A15 Nb3Au was studied in PBEsol+DMFT, where its electronic specific-heat coefficient γ equals 20.748 mJ/(mol K²). Experimentally, Nb3Au (Pm-3n) has a Sommerfeld coefficient of 22.84 mJ/(mol K²) (A15).